Simulation summary

La2Ru2Cu [Immm] / DFT-r2SCAN / quadrupole coupling size (Ru): 72.1 MHz / highest NQR line (Ru): 19.1 MHz / field gradient Vzz (Cu): 5.47 ×10²¹ V/m² / field gradient's asymmetry (Cu): 0.58 / quadrupole coupling size (Cu): 29.1 MHz / highest NQR line (Cu): 15.3 MHz